Computed values

hexagonal Ge$_{3}$Y$_{5}$ in P6$_{3}$/mcm, no. 193 | HSE | DOS within ~0.4 eV of E$_{F}$ 0.419 states/eV per atom
ThRhAs in P-43m | MS2 | DOS within ~0.4 eV of E$_{F}$ 0.883 states/eV per atom | energy relative to the ordered F$\bar{4}$3m structure 562.9 meV/atom
Sc4AsPSb2 in P4/mmm | mBEEF | DOS within ~0.4 eV of E$_{F}$ 0.130 states/eV per atom
tetragonal P$_{2}$Ru$_{2}$Sr in I4/mmm, no. 139 | r2SCAN-L | DOS within ~0.4 eV of E$_{F}$ 0.345 states/eV per atom
GaNTi$_{2}$ MAX phase, Fe substitutional on Ga (Fe$_\text{Ga}$), sublattice concentration 1/8 | r²SCAN | DOS within ~0.4 eV of E$_{F}$ 0.422 states/eV per atom | near-E$_{F}$ spin polarization -0.09 % | largest atomic spin magnetic moment 2.909 Bohr magnetons
TaSn2S3Se3 in P3m1 | HSEsol | DOS within ~0.4 eV of E$_{F}$ 0.193 states/eV per atom
Ca2Pt3CuAl4 in P-4m2 | HSE12 | DOS within ~0.4 eV of E$_{F}$ 0.378 states/eV per atom
cubic Ga$_{4}$NbZr in F$\bar{4}$3m, no. 216 | r²SCAN | DOS within ~0.4 eV of E$_{F}$ 0.339 states/eV per atom | maximum zone-centre phonon frequency ω$_{max}$ of the modelled cell 318.0 cm^-1
simple hexagonal Si, input structure: Cmcm, No. 63 | HSE12 | DOS within ~0.4 eV of E$_{F}$ 0.300 states/eV per atom | ΔE (vs. P6/mmm phase) 0.00 meV/atom
orthorhombic Co$_{2}$Hf$_{3}$Sc in Fmm2, no. 42 | GGA-PBEsol | DOS within ~0.4 eV of E$_{F}$ 1.062 states/eV per atom | maximum zone-centre phonon frequency ω$_{max}$ of the modelled cell 241.1 cm^-1 | ΔH$_{mix}$ relative to Sc$_{2}$Co (I4/mcm) and Hf$_{2}$Co (I4/mcm) 17.07 meV/atom
Pd3Se4 in R-3m, P substituting for Se (site 1 of 2), 1 in 16 | r2SCAN+D3(BJ) | DOS within ~0.4 eV of E$_{F}$ 0.407 states/eV per atom
monoclinic Cu$_{11}$In$_{9}$ in P2/m, no. 10, Pb substitutional on In (Pb$_\text{In}$) (site 1 of 5), sublattice concentration 1/18 | GGA-PBEsol | DOS within ~0.4 eV of E$_{F}$ 0.255 states/eV per atom